monoclinic FeICl5 (space group No. 15) by r²SCAN+U+rVV10 → formation energy -0.55 eV/atom
trigonal strontium bismuth selenide Sr2Bi2Se5 (space group No. 164) by r2SCAN → formation energy -1.27 eV/atom